Formula	Symmetry	Functional	Result
CrN2	P63/mmc	DFT (r2SCAN)	shear modulus G 250 GPa; modulus of elasticity 603 GPa
Hf3Zr2Si4	P21/c	DFT (r2SCAN)	shear modulus G 96 GPa; modulus of elasticity 237 GPa
Ca3CdS4	Pm-3m	DFT (r2SCAN)	shear modulus G 41 GPa; modulus of elasticity 101 GPa
ScPSe4	P-1	r2SCAN+rVV10	shear modulus G 13.8 GPa; modulus of elasticity 34.3 GPa; lateral contraction ratio ν 0.25; mass density 4.30 g/cc; bulk modulus under hydrostatic loading 19.9 GPa; universal anisotropic index 3.2
V5CrRu2	I4/mmm	DFT (r2SCAN)	shear modulus G 108 GPa; modulus of elasticity 276 GPa; lateral contraction ratio ν 0.28; mass density 8.12 g/cc; bulk modulus under hydrostatic loading 213 GPa; universal anisotropic index 0.39
TiSn2O6	P42/mnm	DFT (r2SCAN)	shear modulus G 104 GPa; modulus of elasticity 270 GPa
FeAl6Ge2	P-62m	DFT (r2SCAN)	shear modulus G 53.9 GPa; modulus of elasticity 136 GPa; lateral contraction ratio ν 0.26; mass density 4.24 g/cc; bulk modulus under hydrostatic loading 92.1 GPa; universal anisotropic index 0.11
Hf3CoGe3	C2/m	DFT (r2SCAN)	shear modulus G 83 GPa; modulus of elasticity 211 GPa